At the DFT (PBEsol) level, GaAl2P3 (#156) shows a unit cell volume of 122.1 Å³, a number of formula units Z of 1 and a volume per atom of 20.36 Å³. According to r2SCAN+rVV10, PdSi4Se8 (#81) has a cell volume V (Z = 1) of 311.2 Å³ and a volume per atom of 23.94 Å³. At the r2SCAN+rVV10 level, CuPtMo2S6 (#164) shows a unit cell volume (Z = 4) of 696.4 Å³ and a volume per atom of 17.41 Å³. At the r2SCAN+U level, Pa3PuO8 (#221) shows a cell volume of 162.8 Å³ and a number of formula units Z of 1. At the r2SCAN+rVV10 level, Pr2Br5 (#11) shows a unit cell volume of 435.8 Å³ and a number of formula units Z of 2. According to HSE06 hybrid DFT, CrCo2GaC (#123) (remark: doubtful) has a cell volume (Z = 1) of 57.48 Å³. At the r2SCAN meta-GGA level, Sc3Au2Al2Zn2 (#8) shows a volume of the conventional unit cell (18 atoms) of 323.3 Å³ and a volume per atom of 17.96 Å³. At the r2SCAN meta-GGA level, Ag2HfTeO6 (#146) shows a unit cell volume (hexagonal axes) of 417.3 Å³ and a number of formula units Z of 3. According to MACE-MPA-0 (machine-learned potential), layered perovskite Sr2MoO4 has a conventional cell volume of 207.0 Å³ and a number of formula units Z of 2. At the r2SCAN meta-GGA level, Pb3Au2Zn2P4 (#164) shows a cell volume of 239.7 Å³ and a number of formula units Z of 1. At the r2SCAN+U level, Cd2CrO4 (#227) shows a unit cell volume (Z = 8) of 706.7 Å³. At the r2SCAN+U level, NaFeAsO4 (#1) shows a volume of the unit cell of 195.4 Å³, a number of atoms in the cell of 14 and a volume per atom of 13.96 Å³. According to MACE-MPA-0 (machine-learned potential), Nb2Fe3Co (#166) has a volume of the conventional unit cell (hexagonal axes) of 237.4 Å³ and a number of formula units Z of 3. According to r2SCAN meta-GGA, NaO4I (#88) has a cell volume of 334.5 Å³ and a number of formula units Z of 4. At the mBEEF level, Ta2Mo3 (I4/mmm) shows a unit cell volume (10 atoms) of 160.1 Å³. At the DFT (PBE) level, α-Si3N4 (P31c) shows a conventional cell volume (28 atoms) of 298.9 Å³.